Calculated properties

r2SCAN+rVV10 gives Al3 Ga1 P4 (Pmn2_1) a magnetic moment per formula unit of 0.00 μB. r2SCAN meta-GGA gives Be2 Co1 Ni2 Si2 (R-3m) a magnetic moment per formula unit of 0.00 μB. r2SCAN meta-GGA predicts that Pt1 Sr3 Te4 (Pmn2_1) has a magnetic moment per formula unit of 0.00 μB. r2SCAN meta-GGA predicts that Cs1 F8 H2 Ru1 (C2/m) has a magnetic moment per formula unit of 0.00 μB. DFT (PBE) predicts that Ca1 Mn2 S3 (P-3m1) (remark: another spin order may be lower) has a magnetic moment per formula unit of 9.70 μB. r2SCAN meta-GGA predicts that Bi4 Ge5 Ir1 O18 (Pm) has a magnetic moment per formula unit of 3.00 μB. mBEEF gives Au1 Mn1 S4 Zr1 (Imma) (remark: another spin order may be lower) a magnetic moment per formula unit of 4.00 μB. rVV10 gives V2Sn2S6TeSe (P3m1) (remark: another spin order may be lower) a magnetic moment per formula unit of 2.19 μB. r2SCAN+U predicts that Sr7BiW16O48 (P1) (remark: the magnetic order is undecided) has a magnetic moment per formula unit of 17.00 μB. r2SCAN meta-GGA gives B2 Be2 Ta1 (I4/mmm) a magnetic moment per formula unit of 0.00 μB. r2SCAN meta-GGA predicts that Ag2 Ba2 Te5 W1 (R-3m) (remark: the magnetic order is undecided) has a magnetic moment per formula unit of 0.00 μB. r2SCAN+rVV10 predicts that Li1 Nb2 Se6 Ta1 (P6_322) has a magnetic moment per formula unit of 0.00 μB. r2SCAN+rVV10 predicts that In2 Te4 Yb1 (Cccm) has a magnetic moment per formula unit of 0.00 μB. BLYP gives Fe3 Ga2 (R-3m) a magnetic moment per formula unit of 6.27 μB. DFT (PBEsol) gives CrFe5Cu2 (I4/mmm) (remark: doubtful; another spin order may be lower) a magnetic moment per formula unit of 6.40 μB. r2SCAN+rVV10 predicts that In2Po (P-3m1) has a magnetic moment per formula unit of 0.00 μB. r2SCAN+rVV10 gives Pt1 Te5 V1 (Cmcm) a magnetic moment per formula unit of 0.00 μB. r2SCAN meta-GGA gives NiPt8 (I4/mmm) a magnetic moment per formula unit of 2.84 μB. r2SCAN+U gives Mg1 Ni2 O4 (I4_1/amd) a magnetic moment per formula unit of 2.00 μB. r2SCAN+rVV10 predicts that Cd1 K2 Sn1 Te4 (I-42m) has a magnetic moment per formula unit of 0.00 μB. r2SCANh gives Ag1 La1 O6 Ti2 (R3) a magnetic moment per formula unit of 0.00 μB. DFT (PBE) predicts that Nb9Os4Fe2 (Cmm2) (remark: another spin order may be lower) has a magnetic moment per formula unit of 1.73 μB. HSE06 hybrid DFT gives Mg7 Mo16 O56 Ru1 (P1) (remark: the magnetic order is undecided) a magnetic moment per formula unit of 2.00 μB. RPBE predicts that Cd1 Cu2 O3 (P3m1) (remark: another spin order may be lower) has a magnetic moment per formula unit of 1.58 μB.